Simulation summary

| crystal | space group | system | method | remark | result |
|---|---|---|---|---|---|
| Sr20Ti20O60 glass (at.%) | - | tantalum dopant on a titanium site (Ta_Ti), site-averaged | DFT (r2SCAN) | the same calculation in HSE06 failed its lab check; a learned potential made the glass | E(+1/0) - E_VBM 3.23 eV; acceptor ionization energy (0/−1) 3.43 eV; E(+1/−1) - E_VBM 3.33 eV |
| Sr4Ta2O9 | P6_3/m, hexagonal | strontium self-interstitial (Sr_i) | r2SCAN with HSE06 band edges | further charges may be stable | E(+2/+1) - E_VBM 3.81 eV; E_CBM - E(+2/+1) 2.07 eV |
| SrIn2O4 | Pnma | interstitial In | r2SCAN with HSE06 band edges | further charges may be stable | E(+3/+1) - E_VBM 2.68 eV; E_CBM - E(+3/+1) 0.78 eV |
| alpha-ZrW2O8 | - | tungsten-on-zirconium antisite (W_Zr) | hybrid DFT (HSE06) | - | E(+2/+1) - E_VBM 2.85 eV; E_CBM - E(+2/+1) 2.33 eV; E(+1/0) - E_VBM 3.48 eV; donor ionization energy (+1/0) 1.70 eV; acceptor ionization energy (0/−1) 4.20 eV; E_CBM - E(0/−1) 0.98 eV |
| La40O60 glass (at.%) | - | cadmium dopant on a lanthanum site (Cd_La), site-averaged | DFT (r2SCAN) | the same calculation in HSE06 failed its lab check; a learned potential made the glass | acceptor ionization energy (0/−1) 0.31 eV |
| monoclinic Ga2S3 | - | tin dopant on a gallium site (Sn_Ga), crystallographic site 4a located at 0, 0.07, 0 | hybrid DFT (HSE06) | - | E(+1/0) - E_VBM 1.86 eV; donor ionization energy (+1/0) 1.09 eV; acceptor ionization energy (0/−1) 1.95 eV; E_CBM - E(0/−1) 1.00 eV |
| tetragonal As2O5 | - | silicon dopant on an arsenic site (Si_As), crystallographic site 4a located at 0.72, 0.72, 0 | DD-RSH-CAM | further charges may be stable | acceptor ionization energy (0/−1) 2.28 eV; E_CBM - E(0/−1) 3.56 eV |
| Cu2ZnGeTe3S | Cm, monoclinic | vacancy on the zinc sublattice (V_Zn) | r2SCAN+rVV10 with HSE06 band edges | - | acceptor ionization energy (0/−1) 0.05 eV; E_CBM - E(0/−1) 0.44 eV; E(−1/−2) - E_VBM 0.18 eV; E_CBM - E(−1/−2) 0.31 eV |
| Ba3Sc(CO3)F7 | Cmcm, orthorhombic | chlorine dopant on an oxygen site (Cl_O), 8g site at (0.1, 0.59, 0.25) | hybrid DFT (HSE06) | further charges may be stable | E(+1/−1) - E_VBM 3.83 eV; E_CBM - E(+1/−1) 3.31 eV |
| Na2PbI4 | Cmmm, orthorhombic | vacancy on the iodine sublattice (V_I), 4g site at (0.24, 0, 0) | DD-RSH-CAM | further charges may be stable | E(+1/0) - E_VBM 2.82 eV; donor ionization energy (+1/0) 1.58 eV; acceptor ionization energy (0/−1) 3.18 eV; E_CBM - E(0/−1) 1.22 eV |
| ordered In0.5Al0.5Sb | P-4m2, tetragonal | vacancy on the aluminum sublattice (V_Al) | r2SCAN+rVV10 with HSE06 band edges | further charges may be stable | E(+1/−2) - E_VBM 0.43 eV; E_CBM - E(+1/−2) 0.83 eV; E(−2/−3) - E_VBM 0.54 eV; E_CBM - E(−2/−3) 0.72 eV |
| Ba4Sn3O10 | I4/mmm, tetragonal | tin self-interstitial (Sn_i) | r2SCAN with HSE06 band edges | further charges may be stable | E(+4/+2) - E_VBM 1.87 eV; E_CBM - E(+4/+2) 1.26 eV; E(+2/+1) - E_VBM 3.06 eV; E_CBM - E(+2/+1) 0.06 eV; E(+1/0) - E_VBM 3.11 eV; donor ionization energy (+1/0) 0.01 eV |
| Al40O60 glass (at.%) | - | arsenic dopant on an oxygen site (As_O), site-averaged | hybrid DFT (HSE06) | this method failed its lab check; a learned potential made the glass | E(+1/0) - E_VBM 3.08 eV; donor ionization energy (+1/0) 2.38 eV; acceptor ionization energy (0/−1) 3.27 eV; E_CBM - E(0/−1) 2.20 eV; E(+1/−1) - E_VBM 3.17 eV; E_CBM - E(+1/−1) 2.29 eV |
| wolframite-type MgMoO4 | P2/c, monoclinic | vacancy on the oxygen sublattice (V_O), 4g site at (0.28, 0.39, 0.06) | r2SCAN with HSE06 band edges | further charges may be stable | E(+2/+1) - E_VBM 2.86 eV; E_CBM - E(+2/+1) 1.09 eV; E(+1/0) - E_VBM 3.55 eV; donor ionization energy (+1/0) 0.40 eV |
| ordered GeSe0.75S0.25 | P-1, triclinic | fluorine dopant on a sulfur site (F_S) | r2SCAN+rVV10 with HSE06 band edges | - | E(+1/−1) - E_VBM 0.97 eV; E_CBM - E(+1/−1) 0.48 eV |
| brannerite-type CdV2O6 | C2/m, monoclinic | vanadium-on-cadmium antisite | DD-RSH-CAM | - | E(+3/+2) - E_VBM 1.40 eV; E_CBM - E(+3/+2) 3.28 eV; E(+2/+1) - E_VBM 1.41 eV; E_CBM - E(+2/+1) 3.28 eV; E(+1/0) - E_VBM 3.07 eV; donor ionization energy (+1/0) 1.62 eV |
| orthorhombic perovskite LaTmO3 | - | thulium self-interstitial (Tm_i) | r2SCAN with HSE06 band edges | 4f levels left out | E(+3/+2) - E_VBM 4.63 eV; E_CBM - E(+3/+2) 1.81 eV; E(+2/+1) - E_VBM 4.89 eV; E_CBM - E(+2/+1) 1.56 eV; E(+1/0) - E_VBM 5.04 eV; donor ionization energy (+1/0) 1.41 eV |
| clinoenstatite (MgSiO3) | - | silicon-on-magnesium antisite (Si_Mg), atomic position 4e: 0.24, 0.01, 0.46 | r2SCAN with HSE06 band edges | further charges may be stable | E(+2/+1) - E_VBM 3.99 eV; E_CBM - E(+2/+1) 2.73 eV; E(+1/0) - E_VBM 4.53 eV; donor ionization energy (+1/0) 2.19 eV |
| RbZn4(BO3)3 | P2/c, monoclinic | vacancy on the oxygen sublattice (V_O), 4g site at (0.04, 0.25, 0.89) | hybrid DFT (HSE06) | further charges may be stable | E(+2/0) - E_VBM 2.13 eV; E_CBM - E(+2/0) 2.64 eV |
| Ca3SiO | Imma, orthorhombic | calcium self-interstitial (Ca_i) | r2SCAN with HSE06 band edges | further charges may be stable | E(+2/+1) - E_VBM 0.58 eV; E_CBM - E(+2/+1) 0.01 eV; E(+1/0) - E_VBM 0.59 eV; donor ionization energy (+1/0) 0.00 eV |
| SmOF | R-3m | O vacancy | DD-RSH-CAM | further charges may be stable; 4f levels left out | E(−1/−2) - E_VBM 6.92 eV; E_CBM - E(−1/−2) 1.07 eV |
| 4H-SiC | - | magnesium–vacancy defect pair (Mg_Si–V_C) | DFT (r2SCAN) | - | E(+1/0) - E_VBM 0.07 eV; acceptor ionization energy (0/−1) 1.83 eV; E(−1/−2) - E_VBM 2.51 eV |
| alpha-P3N5 | C2/c, monoclinic | nitrogen self-interstitial (N_i) | hybrid DFT (HSE06) | - | E(+1/0) - E_VBM 1.89 eV; donor ionization energy (+1/0) 3.16 eV; acceptor ionization energy (0/−1) 2.74 eV; E_CBM - E(0/−1) 2.31 eV; E(−1/−3) - E_VBM 2.76 eV; E_CBM - E(−1/−3) 2.30 eV |
| xenotime ErPO4 | - | chlorine dopant on an oxygen site (Cl_O) | hybrid DFT (HSE06) | 4f levels left out | E(+1/−1) - E_VBM 4.55 eV; E_CBM - E(+1/−1) 3.54 eV |